Simulation summary

Compound & Space group & Case & Method & Calculated band gap E$_g$ [eV] \\
\hline
AgTiZr & I4mm, tetragonal & - & r²SCAN & 0.0 \\
YTaSb2O7 & C2221 & - & r²SCAN & 2.6 \\
Rh$_2$V$_5$Ta & P-4m2, tetragonal & - & r²SCAN+SOC & 0.0 \\
TlKTe$_5$ & Cm, monoclinic & - & HSE & 0.3 \\
Rb2CoF5 & Pmmm & - & HSE & 4.1 \\
AuK$_3$I$_2$ & I4/mmm, tetragonal & - & HSE & 3.5 \\
cubic CaSiO3 perovskite & Pm-3m & - & HLE17 & 4.3 \\
ZrSi5N8 & R-3m & on the lattice of ZrGe5N8 & DD-RSH-CAM & 2.5 \\